RuIrPd2 (R3m) by r2SCAN => mean Bader charge (Ru) 0.23 e, mean Bader charge (Ir) -0.10 e, mean Bader charge (Pd) -0.06 e